Rb2Zn(H2P2O7)2·2H2O [P-1, No. 2] was studied in r²SCAN, where its static dielectric constant equals 6.

Within r2SCAN on a learned potential's paths, migration of the Ba vacancy in intermetallic BaAg4In6 [P-6m2, No. 187] (path: the easiest) is found to have a diffusion barrier of 2.78 eV.

Within r2SCAN + SOC, p-type carriers in intermetallic Rb5InPb8 [R-3m, No. 166] (remark: The undoped crystal's own electrons and holes change the coefficient by 10 μV/K or more up to 10¹⁹ per cm³ at 600 K and up to 10²⁰ at 900 K, and the second set's often at heavier doping and lower temperature too. Those values hang on the gap, and on giving electrons and holes the same relaxation time. r2SCAN usually makes a gap too narrow. HSE06 gives these bands a gap of 0.50 eV) is found to have a highest power factor normalised by the relaxation time at room temperature of 18 ×10¹⁰ W/(m K² s), a highest power factor normalised by the relaxation time at 600 K of 35 ×10¹⁰ W/(m K² s) and a highest power factor normalised by the relaxation time at 900 K of 40 ×10¹⁰ W/(m K² s).

Within r2SCAN+rVV10, Y4Sb2PSe [P2/m, No. 10] is found to have a CIE 1976 lightness of 64, a colour parameter a* of 2, a b* of -2 and a chroma (C*ab) of 2.

La4ZnSe2S [P2/m, No. 10] was studied in r2SCAN+rVV10, where its CIE 1976 lightness equals 63, its colour parameter a* equals 13, its b* equals 23 and its chroma (C*ab) equals 26.

Mobile electrons in Sr(SCN)2 [C2/c, No. 15] was studied in HSE06 + SOC, where its S at carrier concentration 1e+18 cm⁻³ and T = 300 K equals -709 μV K⁻¹, its S at carrier concentration 1e+19 cm⁻³ and T = 300 K equals -511 μV K⁻¹, its S at carrier concentration 1e+20 cm⁻³ and T = 300 K equals -314 μV K⁻¹ and its S at carrier concentration 1e+21 cm⁻³ and T = 300 K equals -122 μV K⁻¹.

Within r²SCAN, CaNb4O6 [P4/mmm] is found to have an ε″ (interband, 0.5 eV) of 6.0, an ε″ (interband, 0.75 eV) of 6.2, an ε″ (interband, 1 eV) of 6.6, an ε″ (interband, 1.25 eV) of 11, an ε″ (interband, 1.5 eV) of 11 and an ε″ (interband, 2 eV) of 14.

Within r²SCAN, the (001) surface of MgSn2F6 [P21/c] (ending in Sn over F) is found to have a direction-averaged surface stress (tensile positive) of 0.3 N/m.

Sr2Ca8Mg [P4/mmm] was studied in r²SCAN, where its bulk resistivity times mean free path along the axis where the product is largest equals 24.9 ×10⁻¹⁶ Ω m² and its degree of transport spin polarisation equals -7 %.

intermetallic Ca3Rh2In3 [P-62m, No. 189] was studied in r²SCAN, where its unscreened plasma frequency equals 5.12 eV, its square root of the mean-square Fermi velocity equals 6.37 ×10⁵ m/s, its resistivity–mean free path product (ρλ) equals 12.8 ×10⁻¹⁶ Ω m², its min. plasma freq. equals 4.64 eV, its Drude plasma energy (maximum over directions) equals 5.35 eV and its resistivity–mean free path product along the best axis equals 12.0 ×10⁻¹⁶ Ω m².

K2NiF4-type Ba2ZrS4 was studied in r2SCAN + SOC (remark: The undoped crystal's own electrons and holes change the coefficient by 10 μV/K or more up to 10¹⁹ per cm³ at 900 K, and the second set's often at heavier doping and lower temperature too. Those values, of which some even have their sign reversed, hang on the gap, and on giving electrons and holes the same relaxation time. r2SCAN usually makes a gap too narrow. HSE06 gives these bands a gap of 1.35 eV), where its Seebeck coefficient α at 600 K without doping equals -502 μV K⁻¹ and its Seebeck coefficient α at 900 K without doping equals -377 μV K⁻¹.

Within r2SCAN+rVV10 with HSE06 band edges, the W(111)–ML BiOI interface (remark: the sheet didn't stay whole; this method failed a lab check: a barrier's change between two contacts, against spectra) is found to have a Schottky barrier to the valence band of 2.704 eV.